Formula  Symmetry  Theory  Result
BaSrRhO3  C2/m  r²SCAN  unit cell volume (24 atoms) 386.2 Å³
Al3FeTiZr  R3m, #160  PET-OMat-S (machine-learned potential)  cell volume V (hexagonal axes, Z = 3) 288.2 Å³
CGe3Si3Sn  Cm, #8  GGA-PBE  unit-cell volume 318.5 Å³; number of atoms in the cell 16; volume per atom 19.90 Å³
TaW3N4  Amm2  r²SCAN  volume of the unit cell (16 atoms) 165.2 Å³
KNa4Br5  R-3m  r²SCAN  volume of the unit cell (hexagonal axes) 842.7 Å³; number of formula units Z 3
LuOsBeSi2  I-4m2  GGA-PBE  conventional cell volume 152.9 Å³; number of atoms in the cell 10
CsTlAg2Br4  I222  r²SCAN  unit cell volume 571.3 Å³; number of atoms in the cell 16
GeH2S2  P2_1, #4  r²SCAN  unit cell volume 208.6 Å³; number of atoms in the cell 10